r²SCAN run on orthorhombic perovskite NaMgF3 finished: unit cell volume = 220.6 Å³, number of atoms in the cell = 20
r²SCAN run on zircon-type LuVO4 finished: unit cell volume = 308.2 Å³, number of atoms in the cell = 24
r²SCAN run on MgBO2F (Pbca) finished: unit cell volume = 342.4 Å³, number of formula units Z = 8
r2SCAN+rVV10 run on LiGdCuTe4 (P4/nmm) finished: unit cell volume (14 atoms) = 365.5 Å³, volume per atom = 26.11 Å³
GGA-PBEsol run on Mn2IrCo2AuAl2 (P-4m2) finished: unit cell volume = 104.0 Å³, number of atoms in the cell = 8, volume per atom = 12.99 Å³
PBE+D3(BJ) run on TaPtS4 (P2/m) finished: unit cell volume (6 atoms) = 114.6 Å³
r2SCAN+rVV10 run on CuCo2O4H (R-3m) finished: unit cell volume (hexagonal axes, Z = 3) = 206.4 Å³, volume per atom = 8.600 Å³
r2SCAN+rVV10 run on C4H6S3 (P21/c) finished: unit cell volume (Z = 4) = 618.3 Å³, volume per atom = 11.89 Å³
r²SCAN run on W2O5 (C2/c) finished: unit cell volume = 326.8 Å³, number of formula units Z = 4
r²SCAN run on Sr3BiVO8 (R3m) finished: unit cell volume (hexagonal axes, Z = 3) = 606.1 Å³
DFT-LDA run on Cs2Ge2I2ClBr3 (P1) finished: unit cell volume = 333.1 Å³, number of formula units Z = 1
PET-MAD-S 1.6 (machine-learned potential) run on WTi3C4 (R-3m) finished: unit cell volume (hexagonal axes) = 245.9 Å³, number of atoms in the cell = 24, volume per atom = 10.25 Å³
r²SCAN run on LiCaPdF6 (P42nm) finished: unit cell volume (Z = 2) = 234.9 Å³, volume per atom = 13.05 Å³
r²SCAN run on Sc2AlInN4 (Pm) finished: unit cell volume = 109.0 Å³, number of formula units Z = 1
PET-OMat-S (machine-learned potential) run on RhCuAl3 (I4mm) finished: unit cell volume (Z = 2) = 140.8 Å³
r2SCAN+D4 run on ZnMoTeO6 (P21212) finished: unit cell volume (Z = 2) = 237.6 Å³
r²SCAN run on Zr3Ni4Bi2Sb2 (I-42m) finished: unit cell volume = 455.6 Å³, number of formula units Z = 2
r²SCAN run on Y2CoPt (P4/mmm) finished: unit cell volume (4 atoms) = 81.52 Å³, volume per atom = 20.38 Å³
r2SCAN+rVV10 run on Y2TaPdS6 (P-1) finished: unit cell volume = 1782 Å³, number of atoms in the cell = 80
r2SCAN+rVV10 run on BiSbSe4 (Cm) finished: unit cell volume (24 atoms) = 663.8 Å³
GGA-PBEsol run on B2 ZrRu (Pm-3m) finished: unit cell volume (Z = 1) = 33.75 Å³, volume per atom = 16.88 Å³
r²SCAN run on CaZr2Ir2 (I4/mmm) finished: unit cell volume (Z = 2) = 224.2 Å³
GGA-PBE run on B2 MgLi (Pm-3m) finished: unit cell volume = 40.38 Å³, number of formula units Z = 1
r²SCAN run on NaB2AsO6 (P1) finished: unit cell volume (Z = 2) = 228.6 Å³